According to HSE, a substitutional Tb impurity at the Cu site in Cu3VSe4 (P-43m) (remark: 4f levels left out) has a (+2/+1) charge transition level above the VBM of 0.04 eV, a (+2/+1) charge transition level below the CBM of 1.69 eV, a (+1/0) charge transition level above the VBM of 0.57 eV, a donor ionization energy (+1/0) of 1.16 eV, an acceptor ionization energy (0/−1) of 1.15 eV and a (0/−1) charge transition level below the CBM of 0.58 eV.
According to r²SCAN, FeRuRh6 (P4/mmm) has an unscreened plasma frequency of 4.64 eV, a root-mean-square Fermi velocity of 3.26 ×10⁵ m/s, a ρ·λ of 8.59 ×10⁻¹⁶ Ω m², a minimum unscreened plasma frequency of 4.58 eV, a largest principal value of ωp of 4.67 eV and a resistivity scaling figure of merit ρλ for the best axis of 8.18 ×10⁻¹⁶ Ω m².
According to r²SCAN+U+rVV10, CrReOF5·4H2O (P2_1) has a compression modulus of 40 GPa.
According to r²SCAN+rVV10, Ba6RhP2I3 (C2/m) has a hole effective mass at 6° from [10−1] of 3.6 m_e, a hole eff. mass (b direction) of 9.2 m_e and a mh* along [101] of 13 m_e.
At the r²SCAN level, Li2TbSbSe4 (P2/m) shows an energy separation ΔE to the next valence band of 1.23 eV.
According to HSE, LaNi3Cu2 (P6/mmm) has a lowest ω_opt(Γ) (< 0 if imaginary) of 37.13 cm-1.
According to r²SCAN, MgRhB (P6_222) has a reflectance at 450 nm of 46 %, a reflectance at 550 nm of 52 %, a reflectance at 633 nm of 50 % and a reflectance at 650 nm of 50 %.
At the r²SCAN with HSE06 band edges level, CoGa3 on AlN(000-1) (remark: this method failed its lab check) shows a φBn of 2.91 eV and a φBp of 2.70 eV.